DFT results

r2SCAN run on RhNiLaAsP [P4/nmm] finished: log moment slope with log volume = 4.66, hydrostatic bulk modulus = 141 GPa